SiZrOx glass (Si:Zr = 61:39)
functional: r²SCAN+rVV10
remark: a learned potential made the glass
Cahill-Pohl minimum thermal conductivity at 300 K: 0.96 W/(m K)
Cahill-Pohl minimum thermal conductivity at high temperature: 1.1 W/(m K)
longitudinal speed of sound: 5.24 km/s
transverse speed of sound: 3.00 km/s

Ge–Si–Sb–Se glass (36 at.% Ge, 15 at.% Si, 18 at.% Sb and 31 at.% Se)
functional: r²SCAN+rVV10
remark: a learned potential made the glass; its conductivities tend to be high
Cahill-Pohl minimum thermal conductivity at 300 K: 0.41 W/(m K)
Cahill-Pohl minimum thermal conductivity at high temperature: 0.42 W/(m K)
longitudinal speed of sound: 3.17 km/s
transverse speed of sound: 1.83 km/s

Hf0.46Al0.38Si0.16Ox glass
functional: r²SCAN+rVV10
remark: a learned potential made the glass
Cahill-Pohl minimum thermal conductivity at 300 K: 1.0 W/(m K)
Cahill-Pohl minimum thermal conductivity at high temperature: 1.2 W/(m K)
longitudinal speed of sound: 5.30 km/s
transverse speed of sound: 2.83 km/s

As–Se–S glass (7 at.% As, 60 at.% Se and 33 at.% S)
functional: r²SCAN+rVV10
remark: a learned potential made the glass; its conductivities tend to be high
Cahill-Pohl minimum thermal conductivity at 300 K: 0.24 W/(m K)
Cahill-Pohl minimum thermal conductivity at high temperature: 0.24 W/(m K)
longitudinal speed of sound: 2.05 km/s
transverse speed of sound: 1.07 km/s